Simulation summary

[HSE06 hybrid DFT] Ag2In2TeS3(001) slab (space group C2), Ag-terminated, with Te beneath, from the bulk band edges: E_vac − E_VBM = 5.83 eV
[AM05] CdHg2Zn2Te5(100) slab (space group C2), t_film = 20.0 Å: E_vac − E_VBM = 5.14 eV
[HSE06 hybrid DFT] MgAl2Te4(100) slab (space group I-4), Te-terminated, with a half layer of Te and MgAl2 beneath, from the bulk band edges: E_vac − E_VBM = 6.69 eV
[HSE06 hybrid DFT] BaNi(SO4)2(100) slab (space group C2/m), O-terminated, with O and S beneath, from the bulk band edges: E_vac − E_VBM = 8.83 eV
[r2SCAN meta-GGA] La2ZnO4(001) slab (space group C2/m), O-terminated, with La beneath, from the bulk band edges: E_vac − E_VBM = 5.74 eV
[r²SCAN+rVV10] HfSnTe4(010) slab (space group Cmc21): E_vac − E_VBM = 4.65 eV
[r2SCAN meta-GGA] KGdTe2(10-10) slab (space group R-3m), t_film = 7.7 Å: E_vac − E_VBM = 4.66 eV
[r²SCAN+U] BaCo2(AsO4)2(01-12) slab (space group R-3), O-terminated, with Co beneath, from the bulk band edges: E_vac − E_VBM = 6.26 eV
[HSE06 hybrid DFT] BaCa2Se3(10-10) slab (space group P-3m1), terminated by Se (out of CaSe), with Ca (out of CaSe) and BaSe beneath, from the bulk band edges: E_vac − E_VBM = 6.69 eV
[r2SCAN meta-GGA] CaCdO2(110) slab (space group P4/mmm): E_vac − E_VBM = 4.20 eV
[r²SCAN+rVV10] BrF5(110) slab (space group Cmc21): E_vac − E_VBM = 9.63 eV
[HSE06 hybrid DFT] Ba2HoInSe5 (space group Cmc21), (010) surface, ending in Se over InSe, from the bulk band edges (remark: 4f levels left out): E_vac − E_VBM = 6.28 eV
[r²SCAN+rVV10] Ag2FeSnSe4 (space group Pmn21), (100) surface, ending in half a plane of Ag2Se2 over FeSnSe2, from the bulk band edges: E_vac − E_VBM = 5.60 eV
[r2SCAN meta-GGA] Bi14MoO24 (space group P1), (1-11) surface, ending in BiO over Bi2O3, from the bulk band edges: E_vac − E_VBM = 5.44 eV
[r²SCAN+rVV10] CdZnTe2(100) slab (space group P-4m2), ZnTe-terminated, with CdTe beneath, from the bulk band edges: E_vac − E_VBM = 5.44 eV
[HSE06 hybrid DFT] HoPO4 (space group I41/amd), (101) surface, ending in Ho over 2 O, from the bulk band edges (remark: 4f levels left out): E_vac − E_VBM = 6.37 eV
[HSE06 hybrid DFT] LiYSiO4(001) slab (space group P21/c), O-terminated, with O and Li beneath, from the bulk band edges: E_vac − E_VBM = 8.67 eV
[HSE06 hybrid DFT] Sr4Te3S(010) slab (space group P2/c), Sr2TeS-terminated, with 2 Sr beneath, from the bulk band edges: E_vac − E_VBM = 4.61 eV
[r²SCAN+rVV10] BaSe3(100) slab (space group P-421m), Se-terminated, with BaSe beneath, from the bulk band edges: E_vac − E_VBM = 5.63 eV
[optB88-vdW] SrO2 (space group Immm), (100) surface, 18.9 Å film: E_vac − E_VBM = 3.47 eV
[HSE06 hybrid DFT] Bi3AsSe3(10-1) slab (space group P21/m), terminated by a half layer of Bi, with Se, a half layer of As, a half layer of Bi and Bi beneath, from the bulk band edges: E_vac − E_VBM = 4.39 eV
[HSE06 hybrid DFT] PbTi2O6 (space group C2/m), (001) surface, ending in O over Pb, from the bulk band edges: E_vac − E_VBM = 7.91 eV
[r2SCAN meta-GGA] orthorhombic perovskite YGaO3(001) slab, O-terminated, with 2 O and Y beneath, from the bulk band edges: E_vac − E_VBM = 6.24 eV
[r2SCAN meta-GGA] Hf7ZrO16(11-3) slab (space group P-1): E_vac − E_VBM = 6.84 eV
[HSE06 hybrid DFT] Ba3P2(332) slab (space group Ia-3), Ba-terminated, with Ba, a half layer of P, Ba2P2, Ba3P2 (out of Ba5P2) and Ba beneath, from the bulk band edges: E_vac − E_VBM = 2.92 eV
[r2SCAN meta-GGA] K4MnBr6 (space group R-3c), (11-20) surface: E_vac − E_VBM = 5.18 eV
[r2SCAN meta-GGA] SrZnTi2O6(010) slab (space group C2/c), Zn-terminated, with 2 O and Sr beneath, from the bulk band edges: E_vac − E_VBM = 6.03 eV
[HSE06 hybrid DFT] ZnNiO2(10-14) slab (space group R-3m), ZnNiO2-terminated, with ZnNiO2 beneath, from the bulk band edges: E_vac − E_VBM = 5.65 eV
[HISS] Mo3S2Se4, sheet (remark: doubtful): E_vac − E_VBM = 5.86 eV
[r2SCAN meta-GGA] MgNb2O6 (space group P42/mnm), (110) surface: E_vac − E_VBM = 7.50 eV
[r²SCAN+U] TiGeVO6(210) slab (space group P42nm), terminated by 3 O, with 3 O, TiGeV and 3 O beneath, from the bulk band edges: E_vac − E_VBM = 7.22 eV
[r²SCAN+rVV10] C11H18CdO10(100) slab (space group P-1), O-terminated, with H (out of CH2O), O, CH (out of CH2O), HO (out of CH2O), CHO (out of CH2O) and H beneath, from the bulk band edges: E_vac − E_VBM = 5.94 eV